Simulation summary

r²SCAN gives monoclinic yttrium zirconate (C2/m, No. 12) a unit cell volume (Z = 2) of 359.5 Å³. r²SCAN predicts that monoclinic Ca2Ti3O8 (C2/m, No. 12) has a unit cell volume of 319.5 Å³, a number of atoms in the cell of 26 and a volume per atom of 12.29 Å³. GGA-PBEsol gives RbNaH2O2 (Pm) a cell volume of 94.11 Å³, a number of atoms in the cell of 6 and a volume per atom of 15.69 Å³. GGA-PBEsol predicts that hexagonal Mn3Ge (P63/mmc, No. 194) has a unit cell volume of 91.97 Å³ and a number of formula units Z of 2. HSE predicts that Zn2PtO4 (P4122) has a cell volume of 311.6 Å³, a number of formula units Z of 4 and a volume per atom of 11.13 Å³. GGA-PBEsol predicts that orthorhombic CoNi4Ag3 (Cmmm, No. 65) has a volume of the unit cell (Z = 2) of 203.9 Å³. revTPSS gives monoclinic CaSi2O5 a unit cell volume (Z = 4) of 324.8 Å³. GGA-PBEsol predicts that SrPbHgO2ICl (Cm) has a unit-cell volume of 333.9 Å³, a number of atoms in the cell of 14 and a volume per atom of 23.85 Å³.